At the r²SCAN level, Au₂MnGe (No. 51) shows a largest local spin moment inside an integration sphere of 4.11 μ_B.
According to r²SCAN, La₂VRh₃As₄ (No. 115) has a largest local spin moment inside an integration sphere of 2.10 μ_B.